cesium iron fluoride (Cs4Fe3F10) (Cmce); r2SCAN+U; mean Bader charge (Cs): 0.92 e; mean Bader charge (Fe): 1.56 e; mean Bader charge (F): -0.84 e
cesium copper fluoride (Cs4Cu3F10) (C2); r2SCAN (remark: without LO-TO splitting); highest zone-center phonon frequency: 480 cm⁻¹
Ag1 Ba1 Sc1 Se1 Te2 (Cmcm), Ag interstitial migration, ion charge: 1, path: the easiest; HSE06 on a learned potential's paths; migration barrier: 0.59 eV
Bi1 C2 Sb1 Y4 (P-6m2); r2SCAN; colour CIELAB (L*): 77; colour CIELAB (a*): -2; colour CIELAB (b*): 4; colour CIELAB (C*): 4